Calculated properties

Crystal & Space group & System & Theory & Remark & Result \\
\hline
ordered Cs$_2$PdTe$_{1.5}$Se$_{0.5}$ & C2/m & ordering with Cm symmetry, 0% of pairs unlike & optPBE-vdW & - & hole effective mass (harmonic mean over directions) 1.965 mₑ \\
UCdBa$_2$S$_5$ & Cmc2$_1$ & - & r2SCAN+rVV10 shifted to the HSE06 gap & - & RI (long-wavelength limit) 2.31; high-frequency dielectric constant ε$_∞$ 5.33; real refractive index (589 nm) 2.47; double refraction at long wavelengths 0.150; optical absorption edge at 1 μm⁻¹ (direct transitions only) 2.28 eV \\
amorphous As30Ge24Te26S20 & - & - & r2SCAN+rVV10 & a learned potential made the glass; this method failed its lab check; its conductivities tend to be low & harmonic Allen-Feldman heat conductivity at room temperature 0.152 W m-1 K-1; coefficient of thermal diffusivity at room temperature 0.113 mm²/s \\
GaCuNiCa$_2$ & Imm2 & - & DFT-r2SCAN & - & EFG V$_{zz}$ (Ca) -2.30 ×10²¹ V/m²; EFG asymmetry parameter η at the Ca site 0.72; absolute value of eQV_zz/h at the calcium nucleus 2.27 MHz; highest-frequency Ca NQR line 0.460 MHz; EFG V$_{zz}$ (Ni) 2.13 ×10²¹ V/m²; EFG asymmetry parameter η at the Ni site 0.89 \\
SnTiZrS$_6$ & P3m1 & - & rVV10 & - & enthalpy of formation -1.2 eV per atom \\
AlGaZnSe$_4$ & I$\bar{4}$ & - & DFT-r2SCAN & - & B/G 1.62; longitudinal wave speed c$_L$ 4.18 km/s; shear sound velocity 2.43 km/s; Debye velocity 2.70 km/s; Debye temperature (Θ$_D$) 278 K; κ$_{min}$ 0.60 W m-1 K-1 \\
AlMgYGe$_2$ & P3m1 & - & DFT-r2SCAN & - & bare conduction-electron plasma energy E$_p$ 1.77 eV; minimum unscreened plasma energy over polarizations 1.46 eV; lowest plasmon excitation energy 14.78 eV; solar absorptance at zero transmittance 53 %; light transmittance τ$_v$ of a 10 nm layer 26 %; energy width ΔE of the hyperbolic window 0.00 eV \\
TiZr$_4$SiSb$_2$ & I4/mcm & - & DFT-r2SCAN & - & average QTAIM atomic volume of Zr 16.8 Å³; average QTAIM atomic volume of Ti 13.4 Å³; average QTAIM atomic volume of Si 21.0 Å³; average QTAIM atomic volume of Sb 30.0 Å³ \\
WNb$_4$ & I4/m & +1.5% (001) biaxial strain & HSE12 & doubtful: the k-mesh, or the interpolation on it, may be too coarse & frequency of the lowest Γ-point optical mode (negative values denote imaginary frequencies) 132.3 1/cm \\
CuPt$_4$Sr$_2$Sb$_3$ & P$\bar{4}$m2 & - & DFT-r2SCAN & - & EFG V$_{zz}$ (Sr) -0.31 ×10²¹ V/m²; absolute value of eQV_zz/h at the strontium nucleus 2.28 MHz; highest-frequency Sr NQR line 0.379 MHz; EFG V$_{zz}$ (Cu) 1.68 ×10²¹ V/m²; EFG asymmetry parameter η at the Cu site 0.00 \\
Fe$_5$WSi$_4$ & P4/mmm & - & DFT-r2SCAN & - & bulk elastic modulus 243 GPa \\
Sn$_3$SSe$_3$Te$_2$ & P3m1 & ordering with P3m1 symmetry, 0% of pairs unlike & HSE06+D3(BJ) & doubtful: it includes the strain energy of another functional's geometry & energy per atom referenced to the P3m1-ordered phase with 25% unlike pairs -1.293 meV atom⁻¹ \\
Ti$_3$Te$_5$ & P$\bar{1}$ & - & r2SCAN+rVV10 & - & average QTAIM atomic volume of Ti 11.3 Å³; average QTAIM atomic volume of Te 34.7 Å³ \\
La2Cu2O2SeS & P4mm & - & r2SCAN+SOC & - & undoped Seebeck coefficient at 900 K -378 μV/K \\
Ca3Mg4Cu2 & C2/m & - & DFT-r2SCAN & - & EFG V$_{zz}$ (Cu) -1.42 ×10²¹ V/m²; EFG asymmetry parameter η at the Cu site 0.36; absolute value of eQV_zz/h at the copper nucleus 7.54 MHz; highest-frequency Cu NQR line 3.85 MHz \\
In(101) on LaOBr(001) & - & - & r2SCAN+rVV10 & this method failed a lab check: a work of adhesion's change between two substrates & interfacial work of separation 0.27 J m⁻²; adhesion work (no more than twice the surface energy of the metal) 0.27 J m⁻²; contact angle (CA) 118 ° \\